Simulation summary

## Y4Cu2ZnGa in R-3m
r²SCAN results
E<sub>hull</sub>: 40 meV/atom
cohesive energy E<sub>c</sub>: 3.94 eV per atom
electronic density of states at the Fermi level N(E<sub>F</sub>): 0.58 per eV per atom
band value of the electronic specific heat coefficient: 10.96 mJ/(mol K²)
density: 5.86 g/cc

## La<sub>6</sub>Bi<sub>3</sub>TeSe<sub>2</sub> in #12
r2SCAN+rVV10 results
E<sub>hull</sub>: 32 meV/atom
cohesive energy E<sub>c</sub>: 5.11 eV per atom
electronic density of states at the Fermi level N(E<sub>F</sub>): 0.44 per eV per atom
band value of the electronic specific heat coefficient: 12.5 mJ/(mol K²)
density: 7.30 g/cc
heat of formation with spin-orbit effects included: -1.695 eV per atom

## MgTiPt<sub>2</sub>Bi<sub>2</sub> in #122
r²SCAN results
E<sub>hull</sub>: 4 meV/atom
cohesive energy E<sub>c</sub>: 4.36 eV per atom
electronic density of states at the Fermi level N(E<sub>F</sub>): 0.03 per eV per atom
band value of the electronic specific heat coefficient: 0.48 mJ/(mol K²)
density: 11.18 g/cc
heat of formation with spin-orbit effects included: -0.576 eV per atom

## Ca<sub>3</sub>ZnO in #221
r²SCAN results
E<sub>hull</sub>: 55 meV/atom
cohesive energy E<sub>c</sub>: 3.45 eV per atom
electronic density of states at the Fermi level N(E<sub>F</sub>): 0.52 per eV per atom
band value of the electronic specific heat coefficient: 6.10 mJ/(mol K²)
density: 3.02 g/cc

## Cu<sub>5</sub>Ge in #12
r²SCAN results
E<sub>hull</sub>: 17 meV/atom
cohesive energy E<sub>c</sub>: 3.87 eV per atom
electronic density of states at the Fermi level N(E<sub>F</sub>): 0.28 per eV per atom
band value of the electronic specific heat coefficient: 4.02 mJ/(mol K²)
density: 8.98 g/cc

## Sc<sub>2</sub>Ni<sub>3</sub>Ge in #166
r²SCAN results
E<sub>hull</sub>: 41 meV/atom
cohesive energy E<sub>c</sub>: 4.94 eV per atom
electronic density of states at the Fermi level N(E<sub>F</sub>): 0.50 per eV per atom
band value of the electronic specific heat coefficient: 7.08 mJ/(mol K²)
density: 6.66 g/cc

## Ti<sub>4</sub>N<sub>5</sub> in #87
r²SCAN results
E<sub>hull</sub>: 43 meV/atom
cohesive energy E<sub>c</sub>: 6.47 eV per atom
electronic density of states at the Fermi level N(E<sub>F</sub>): 0.22 per eV per atom
band value of the electronic specific heat coefficient: 4.77 mJ/(mol K²)
density: 4.74 g/cc

## Sc<sub>5</sub>Cu<sub>2</sub>Ga<sub>5</sub> in #12
r²SCAN results
E<sub>hull</sub>: 32 meV/atom
cohesive energy E<sub>c</sub>: 4.10 eV per atom
electronic density of states at the Fermi level N(E<sub>F</sub>): 0.42 per eV per atom
band value of the electronic specific heat coefficient: 12.0 mJ/(mol K²)
density: 5.45 g/cc

## AgPdF<sub>5</sub> in #71
r²SCAN results
E<sub>hull</sub>: 22 meV/atom
cohesive energy E<sub>c</sub>: 3.04 eV per atom
electronic density of states at the Fermi level N(E<sub>F</sub>): 0.25 per eV per atom
band value of the electronic specific heat coefficient: 4.13 mJ/(mol K²)
density: 4.87 g/cc

## Cr<sub>4</sub>RuIr in #216
r²SCAN results
E<sub>hull</sub>: 192 meV/atom
cohesive energy E<sub>c</sub>: 4.45 eV per atom
electronic density of states at the Fermi level N(E<sub>F</sub>): 0.70 per eV per atom
band value of the electronic specific heat coefficient: 9.96 mJ/(mol K²)
density: 11.47 g/cc
heat of formation with spin-orbit effects included: 0.108 eV per atom

## YIrAl<sub>4</sub>Ge<sub>2</sub> in #166
r²SCAN results
E<sub>hull</sub>: 0.0 meV/atom
cohesive energy E<sub>c</sub>: 4.86 eV per atom
electronic density of states at the Fermi level N(E<sub>F</sub>): 0.24 per eV per atom
band value of the electronic specific heat coefficient: 4.56 mJ/(mol K²)
density: 5.77 g/cc
heat of formation with spin-orbit effects included: -0.687 eV per atom

## Sr<sub>8</sub>CrRh<sub>3</sub>O<sub>16</sub> in #121
r²SCAN results
E<sub>hull</sub>: 5 meV/atom
cohesive energy E<sub>c</sub>: 5.21 eV per atom
electronic density of states at the Fermi level N(E<sub>F</sub>): 0.37 per eV per atom
band value of the electronic specific heat coefficient: 24.4 mJ/(mol K²)
density: 5.81 g/cc

## Sc<sub>3</sub>SiS<sub>2</sub> in #71
r²SCAN results
E<sub>hull</sub>: 10 meV/atom
cohesive energy E<sub>c</sub>: 5.48 eV per atom
electronic density of states at the Fermi level N(E<sub>F</sub>): 0.29 per eV per atom
band value of the electronic specific heat coefficient: 4.02 mJ/(mol K²)
density: 3.36 g/cc

## Mg6MnRh5 in Cmmm
r²SCAN results
E<sub>hull</sub>: 13 meV/atom
cohesive energy E<sub>c</sub>: 3.83 eV per atom
electronic density of states at the Fermi level N(E<sub>F</sub>): 0.33 per eV per atom
band value of the electronic specific heat coefficient: 9.4 mJ/(mol K²)
density: 6.53 g/cc

## WMo<sub>2</sub> in #139
r²SCAN results
E<sub>hull</sub>: 2 meV/atom
cohesive energy E<sub>c</sub>: 6.41 eV per atom
electronic density of states at the Fermi level N(E<sub>F</sub>): 0.50 per eV per atom
band value of the electronic specific heat coefficient: 3.51 mJ/(mol K²)
density: 13.22 g/cc
heat of formation with spin-orbit effects included: 0.004 eV per atom

## Mn<sub>4</sub>Ni<sub>4</sub>Pt<sub>5</sub> in #87
r²SCAN results
E<sub>hull</sub>: 107 meV/atom
cohesive energy E<sub>c</sub>: 5.00 eV per atom
electronic density of states at the Fermi level N(E<sub>F</sub>): 0.77 per eV per atom
band value of the electronic specific heat coefficient: 23.5 mJ/(mol K²)
density: 13.44 g/cc
heat of formation with spin-orbit effects included: -0.375 eV per atom